| compound | space group | functional | C_abs/V of a small sphere in water (400–700 nm) [μm²/μm³] | C_abs/V of a small sphere in water (700–1350 nm) [μm²/μm³] |
|---|---|---|---|---|
| WAlB4 | Immm | r2SCAN | 15 | 7.6 |